First-principles data

r2SCAN predicts that Sr<sub>2</sub>Li<sub>4</sub>AsPH<sub>2</sub> in Amm2, no. 38 has a volume of 17 Å³ per atom.

r2SCAN gives AuFeSc<sub>2</sub>C in P4/mmm, no. 123 a resistivity times mean free path along worst axis of 28.5 ×10⁻¹⁶ Ω m².

PBEsol gives Bi2Mo2O9 in P21/c a calculated band gap of 2.6 eV. In the lab, it shows an optical gap of 2.7 eV (direct transition assumed, diffuse reflectance Tauc plot).

r2SCAN gives Mn<sub>2</sub>Ca<sub>2</sub>Ge<sub>2</sub>N in C2/m, no. 12 an elastic constant (C11) of 148 GPa, an elastic constant (C12) of 34.7 GPa, an elastic constant (C13) of 33.8 GPa, an elastic constant (C22) of 118 GPa, an elastic constant (C23) of 56.9 GPa and an elastic constant (C33) of 131 GPa.

PBEsol predicts that SnCrCu<sub>2</sub>Se<sub>4</sub> in I-42m, no. 121 has a volume of 23 Å³ per atom.

r²SCAN+rVV10 predicts that TiSe in P-6m2 has a density of states within about 0.2 eV of the Fermi level of 0.192 states/eV per atom and a mean Fermi velocity of 2.256 10⁵ m/s.

r2SCAN gives CuK<sub>3</sub>O<sub>2</sub> in P4<sub>1</sub>2<sub>1</sub>2, no. 92 an energy above hull of 0.0 meV/atom, a cohesive energy of 3.21 eV/atom and a density of 2.93 g/cm³.

r2SCAN gives GaNiCoSc<sub>2</sub> in Imm2, no. 44 a Curie Weiss temperature of -15 K.

r²SCAN+rVV10 gives AgYBaSe<sub>3</sub> in Cmcm, no. 63 a rms displacement at 298 K (Y, a) of 0.092 Å, a rms displacement at 298 K (Y, b) of 0.102 Å, a rms displacement at 298 K (Y, c) of 0.089 Å, a rms displacement at 298 K (Se, a) of 0.097 Å, a rms displacement at 298 K (Se, b) of 0.101 Å and a rms displacement at 298 K (Se, c) of 0.099 Å.

r²SCAN+rVV10 gives ZrPdSe<sub>2</sub> in P2<sub>1</sub>/c, no. 14 a volume of 23 Å³ per atom.

MACE-MPA-0 (machine-learned potential) predicts that AgPdO<sub>2</sub> in Pmmm, no. 47 (+2% biaxial strain parallel to (001), zero out-of-plane strain) (remark: without LO-TO splitting) has a highest zone-center phonon of 441 cm⁻¹.

r2SCAN predicts that Mg5CuAg4 in P4/mmm has a width of hyperbolic range of 0.00 eV and a mean interband ε2 from 800 to 2500 nm of 13.

r²SCAN+rVV10 predicts that HfTe<sub>3</sub>(001)/GaAs(110) (remark: this method failed a lab check: work of separation) has a work of separation of 0.400 J/m².

r2SCAN gives Pd<sub>6</sub>TiSc in Fm-3m, no. 225 a bulk modulus of 179 GPa.

r2SCAN predicts that SrMgPt2Ga2 in P-3m1 has a bulk modulus of 84 GPa.

r²SCAN with HSE06 band edges gives the point defect N<sub>O</sub> in strontium lanthanum gallate in I4mm, no. 107 (4b site (0, 0.5, 0.15)) (remark: further charges may be stable) a transition level above valence band (+3/+2) of 1.23 eV, a transition level below conduction band (+3/+2) of 3.55 eV, a transition level above valence band (+2/0) of 1.55 eV, a transition level below conduction band (+2/0) of 3.23 eV, a transition level above valence band (0/-1) of 2.04 eV and a transition level below conduction band (0/-1) of 2.74 eV.